Simulation summary

At the r2SCAN meta-GGA level, Li2AgAl (Fm-3m) shows a degree of current spin polarization (negative when minority-spin dominated) of 0.0 %, a lowest Drude plasma frequency in any crystal direction of 8.09 eV, a maximum plasma frequency over all directions of 8.09 eV, a resistivity × mean free path (ρλ) of 8.8 10⁻¹⁶ Ω m², a resistivity × electron MFP, best axis of 8.8 10⁻¹⁶ Ω m² and a ρ0λ along the worst transport axis of 8.8 10⁻¹⁶ Ω m².
According to r2SCAN meta-GGA, PbNiO₃ (Pnma) has a crystal density of 9.33 g cm⁻³, an E_compound − E_competing phases of 14 meV atom⁻¹, a crystal binding energy relative to isolated atoms of 4.27 eV/atom and a DOS(EF) of 0.11 per eV per atom.
According to LDA (VWN), A15 V3Ir (Pm-3n) has a DOS near EF (about ±0.2 eV) of 0.684 states/eV per atom.
According to r2SCAN meta-GGA, Sc₂RuHg₃ (P4/mmm) has a formation energy per atom of -0.39 eV/atom.
At the r2SCAN meta-GGA level, C15 LaRu₂ (Fd-3m) (remark: the magnetic order is undecided) shows a highest magnetic moment on any atom of 0.20 Bohr magnetons, a magnetization of 0.07 T, a Fermi-level spin polarization magnitude of 49 % and an energetic preference for ferromagnetism over the lowest-lying alternative ordering of 3 meV per magnetic atom.
At the r2SCAN meta-GGA level, LiPtCrO4 (Imma) shows a magnetic moment of 0.00 μB/atom.
According to r2SCAN meta-GGA, Tl₃Zn₂F₇ (Cmmm) has a magnetic moment of 0.00 μB/atom.
At the r2SCAN meta-GGA level, V2Ni3Pt3 (R-3m) shows a formation energy per atom of -0.33 eV/atom.